Simulation summary

formula & symmetry & method & average of the 4 shortest interatomic distances from the Sc site [Å] \\
\hline
monoclinic ordered In$_{0.25}$Sc$_{0.125}$Al$_{0.625}$N & Cm & r2SCAN & 2.065 \\